Calculated properties

Mo₄ZnSnB₄ in C222 | DFT (r2SCAN) | unit-cell volume (40 atoms): 516.8 Å³ | volume per atom: 12.92 Å³
VWO₅ in Pmc2₁ | DFT (PBEsol) | volume of the unit cell: 218.0 Å³ | number of formula units Z: 2
Cs2KAlCl6 in Fm-3m | hybrid DFT (HSE06) | unit cell volume (Z = 4): 1233 Å³
Au₂SnS₃ in Cc | vdW-DF3-opt1 | unit cell volume (Z = 4): 546.5 Å³ | volume per atom: 22.77 Å³